Simulation summary

| Formula | Symmetry | System | Theory | Remark | Result |
|---|---|---|---|---|---|
| CCl3F | Pbca | - | r2SCAN+rVV10 | - | nearest neighbours (C–F) 1.34 Å; nearest neighbours (C–Cl) 1.77 Å |
| Ni9Hf2Y | C2/m | neutral nickel-site vacancy (site 2 of 3), 36-atom cell | DFT (PBEsol) | - | density of states within about 0.4 eV of the Fermi level 0.951 states/eV per atom |
| HfCr2Sr3O9 | C2 | - | r2SCAN+U and HSE06 | - | elastic constant (C46) -5.3 GPa |
| FeTlF4 | C2/c | - | r2SCAN+U | - | elastic constant (C44) 47.5 GPa; elastic constant (C55) 24.2 GPa; elastic constant (C66) 22.2 GPa; elastic constant (C15) 7.3 GPa; elastic constant (C25) -1.1 GPa; elastic constant (C35) -12.7 GPa |
| PaNaI4 | C2/m | - | r2SCAN+rVV10 | - | nearest neighbours (Pa–I) 3.08 Å; nearest neighbours (Na–I) 3.13 Å |
| aluminum nitride (AlN) | Fm-3m | nitrogen interstitial | r2SCAN with HSE06 band edges | - | zero phonon line (electron capture at charge 0) 3.82 eV; relaxation energy (electron capture at charge 0) 0.97 eV; mean phonon energy (electron capture at charge 0) 119 meV; lower bound on the Huang Rhys factor (electron capture at charge 0) 8.2; classical barrier to nonradiative capture (electron capture at charge 0) 2.09 eV; emission peak if radiative (electron capture at charge 0) 2.85 eV |
| ordered ZnSe0.5S0.5 | P-4m2 | lithium-on-zinc substitution | r2SCAN with HSE06 band edges | further charges may be stable | unpaired electrons (charge 0) 1; unpaired electrons (charge -1) 0.00 |
| Bi2Y3Se | P-3m1 | - | r2SCAN+rVV10 | - | calculated band gap 0.00 eV |